According to HSE06+D3, Cu3SbTe2Br2 [Pmma] has a density of 6.02 g/cm³ and an energy above competing phases of 200 meV/atom.
At the a learned potential level, amorphous Se₀.₄₈₁Ge₀.₂₁Te₀.₁₆₉Sb₀.₁₄ shows a density of 4.708 g/cm³ and a number density of 30.867 atoms/nm³.
According to r²SCAN+rVV10, amorphous hafnium barium silicon lanthanum oxynitride (Hf₀.₅Ba₀.₂₄Si₀.₁₈La₀.₀₈O₀.₈₂₄N₀.₅₉₇) (remark: a learned potential made the glass) has a density of 7.09 g/cm³.
At the r²SCAN level, yttrium iron silicide (YFe₁₀Si₂) [C2/m, monoclinic] shows a density of 6.96 g/cm³, an energy above competing phases of 43 meV/atom, a cohesive energy of 4.81 eV/atom and a states at Fermi level of 0.70 per eV per atom.
According to r²SCAN+rVV10, ordered K₀.₅Na₀.₅TlTe₂ [P4/mcc, tetragonal] has a density of 6.25 g/cm³, an energy above competing phases of 34 meV/atom and a cohesive energy of 2.68 eV/atom.
According to PBEsol, the Mo-Pd compound MoPd₃ [I4/mmm, tetragonal] has a density of 11.89 g/cm³, a mean distance to the nearest neighbour of 2.705 Å, a lattice constant a of 3.826 Å, a lattice constant c of 7.925 Å and a mean distance from Pd to its 12 nearest neighbours of 2.738 Å.
At the r²SCAN level, chromium iridium carbide (Cr₂IrC) [P6₃/mmc, hexagonal] shows a density of 11.6 g/cm³.
At the r²SCAN level, Nb₁₀Zr₂Ba₂K₂O₁₇F₂ [I4/mmm, tetragonal] shows a density of 6.07 g/cm³, a cohesive energy of 6.53 eV/atom and a states at Fermi level of 0.19 per eV per atom.